First-principles data

At the r²SCAN level, a (001)-oriented slab of LaPdGe2 (thickness: approx. 9 Å) shows a work function φ of 3.85 eV.